Within r2SCAN, rubidium iron molybdate (RbFeMo<sub>2</sub>O<sub>8</sub>) (space group #164) is found to have a conventional cell volume of 209.9 Å³ and a number of atoms in the cell of 12.
In<sub>3</sub>Al<sub>2</sub>PN<sub>3</sub>As (space group #6) was studied in PBEsol (remark: doubtful: the cells may differ in a second way, such as a distortion that only some of them made, so their differences needn't come from the stated change), where its conventional cell volume equals 358.9 Å³ and its number of atoms in the cell equals 20.
Nb (space group Im-3m) was studied in PBEsol, where its conventional cell volume equals 35.00 Å³ and its number of atoms in the cell equals 2.
Within HSE06, Bi3ScS6 (space group Pnnm) is found to have a conventional cell volume (40 atoms) of 1014 Å³.
Within PET-OMat-S (machine-learned potential), VIrPb (space group #216) is found to have a conventional cell volume (Z = 4) of 237.2 Å³ and a volume per atom of 19.77 Å³.
Ti<sub>2</sub>N<sub>2</sub>O (space group #36) was studied in SevenNet-l3i5+D3(BJ) (machine-learned potential), where its conventional cell volume (Z = 4) equals 325.6 Å³.
Within PET-OMat-S (machine-learned potential), GeHf<sub>2</sub>N<sub>4</sub> (space group #6) is found to have a conventional cell volume of 211.8 Å³ and a number of formula units Z of 2.
Within r2SCAN, Zr<sub>3</sub>Co<sub>8</sub>In (space group #156) is found to have a conventional cell volume of 167.2 Å³ and a number of formula units Z of 1.